First-principles data

Formula & Space group & Functional & Remark & Top optical phonon [cm⁻¹] \\
\hline
CoNiF$_{4}$ & Cmmm & DFT-PBE & without LO-TO splitting & 461 \\